zircon-type LuAsO4; r²SCAN+rVV10; net magnetic moment: 0.00 μB per formula unit